1. BMn₅Pd₁₅ (space group P4/mmm, #123): r2SCAN + SOC magnetocrystalline anisotropy K -0.17 MJ/m³, E_MCA -0.067 meV per magnetic atom, spin contribution to the magnetization 0.90 T
2. trigonal La₂O₃ (0001)/Ag₂BaS₂ (0001) heterojunction: r2SCAN+rVV10 with HSE06 band edges valence band discontinuity ΔEv (positive if higher in the film) -1.72 eV, conduction band discontinuity ΔEc (positive if higher in the film) 1.56 eV